Calculated properties

* Y₄Rh₃Ag [P4/mmm, no. 123]: DFT (r2SCAN) (remark: metallic, and in good metals electrons carry most of the heat) bulk-to-shear modulus ratio 3.00, longitudinal wave velocity 4.33 km s⁻¹, transverse speed of sound 2.08 km s⁻¹, mean sound speed 2.34 km s⁻¹, characteristic Debye temperature Θ 253 K, theoretical minimum κ_L 0.62 W/m·K